Calculations on intermetallic TaVMoRu [P4mm] (+0.5% biaxial strain in the (100) plane) with hybrid DFT (HSE06) yield a lowest optical phonon frequency at Γ (imaginary shown as negative) of 133.7 cm⁻¹.
Calculations on Cd4ZnS2Se3 [R3m] (-2% biaxial strain in the (0001) plane) with DFT (PBEsol) yield a lowest optical phonon frequency at Γ (imaginary shown as negative) of 24.02 cm⁻¹.
Calculations on CuHf2As3 [P-4m2] (on the lattice of CuHf2Sb3) with PET-OMat-S (machine-learned potential) yield a lowest optical phonon frequency at Γ (imaginary shown as negative) of 40.35 cm⁻¹.
With DFT (PBEsol), we obtain for SnGaInSrO6 [R3] a lowest optical phonon frequency at Γ (imaginary shown as negative) of 123.9 cm⁻¹, an average electronic part of the relative permittivity of 4.606, a directionally averaged long-wavelength refractive index of 2.146 and a birefringence (n_e − n_o) of -0.029.
Calculations on MgZn3Se2Te2 [P3m1] (at 4 GPa) with DFT (PBEsol) yield a lowest optical phonon frequency at Γ (imaginary shown as negative) of 14.87 cm⁻¹.
Calculations on Mg4GeSe3S2 [Cm] with DFT (PBEsol) yield a lowest optical phonon frequency at Γ (imaginary shown as negative) of 77.91 cm⁻¹.
Calculations on In4P2AsSb [P3m1] with DFT (PBEsol) yield a lowest optical phonon frequency at Γ (imaginary shown as negative) of 29.36 cm⁻¹.
Calculations on the magnesium tantalum nitride Mg2TaN3 [Cmc21] with DFT (r2SCAN) yield a lowest optical phonon frequency at Γ (imaginary shown as negative) of 135.7 cm⁻¹, a mean κ_lat (T = 300 K) of 33.66 W/(m K) and an average lattice thermal conductivity of the isotopically pure crystal at 300 K of 34.48 W/(m K).
Calculations on cubic InP [F-43m] (-2.25% biaxial strain in the (110) plane) with DFT (PBEsol) yield a lowest optical phonon frequency at Γ (imaginary shown as negative) of 303.6 cm⁻¹, a mean κ_lat (T = 300 K) of 56.60 W/(m K) and an average lattice thermal conductivity of the isotopically pure crystal at 300 K of 57.17 W/(m K). When unstrained InP (zincblende, F-43m) is measured, the thermal conductivity is 0.7 W/(cm K) (300 K).
With hybrid DFT (HSE06), we obtain for intermetallic TaRuCo [P63/mmc] (at 6 GPa) a lowest optical phonon frequency at Γ (imaginary shown as negative) of 100.8 cm⁻¹.
Calculations on intermetallic LiRh2Al [Fm-3m] (on the lattice of MnRh2Al) with DFT (PBEsol) yield a lowest optical phonon frequency at Γ (imaginary shown as negative) of 143.3 cm⁻¹.
Calculations on In3BP3Sb [Amm2] with DFT (r2SCAN) yield a lowest optical phonon frequency at Γ (imaginary shown as negative) of 54.52 cm⁻¹.
Calculations on Y3Sb2Te [P-3m1] with hybrid DFT (HSE06) yield a lowest optical phonon frequency at Γ (imaginary shown as negative) of 80.66 cm⁻¹.
With DFT (PBEsol), we obtain for the indium gallium antimonide In3Ga2Sb5 [R3m] a lowest optical phonon frequency at Γ (imaginary shown as negative) of 25.93 cm⁻¹.
Calculations on the manganese iron silicide Mn2FeSi [F-43m] with hybrid DFT (HSE06) (remark: not the ground state; doubtful) yield a lowest optical phonon frequency at Γ (imaginary shown as negative) of 158.5 cm⁻¹.
Calculations on β-PbO2 [P42/mnm] (+0.5% biaxial strain in the (110) plane) with DFT (PBEsol) yield a lowest optical phonon frequency at Γ (imaginary shown as negative) of 16.38 cm⁻¹.